Simulation summary

[DFT-r2SCAN] AuGaS2 in #166, at 600 K: phonon frequency at which cumulative κ_lat reaches 50% of the total = 43 1/cm, phonon frequency at which cumulative κ_lat reaches 90% of the total = 158 1/cm
[r2SCAN+rVV10] WTe2 in P-6m2, at 600 K: phonon frequency at which cumulative κ_lat reaches 50% of the total = 46 1/cm, phonon frequency at which cumulative κ_lat reaches 90% of the total = 80 1/cm
[DFT-r2SCAN] HfTiO4 in P-1, at 600 K: phonon frequency at which cumulative κ_lat reaches 50% of the total = 72 1/cm, phonon frequency at which cumulative κ_lat reaches 90% of the total = 391 1/cm
[DFT-r2SCAN] CaMgSn in #189, at 600 K: phonon frequency at which cumulative κ_lat reaches 50% of the total = 46 1/cm, phonon frequency at which cumulative κ_lat reaches 90% of the total = 96 1/cm
[DFT-r2SCAN] ullmannite-type BiIrSe, at 300 K: phonon frequency at which cumulative κ_lat reaches 50% of the total = 50 1/cm, phonon frequency at which cumulative κ_lat reaches 90% of the total = 84 1/cm
[DFT-r2SCAN] thortveitite-type In2Si2O7, at 300 K: phonon frequency at which cumulative κ_lat reaches 50% of the total = 73 1/cm, phonon frequency at which cumulative κ_lat reaches 90% of the total = 192 1/cm
[r2SCAN+U] β-MnTe2O5, at 300 K: phonon frequency at which cumulative κ_lat reaches 50% of the total = 37 1/cm, phonon frequency at which cumulative κ_lat reaches 90% of the total = 159 1/cm
[DFT-r2SCAN] K2Te2O5 in #14, at 300 K: phonon frequency at which cumulative κ_lat reaches 50% of the total = 35 1/cm, phonon frequency at which cumulative κ_lat reaches 90% of the total = 137 1/cm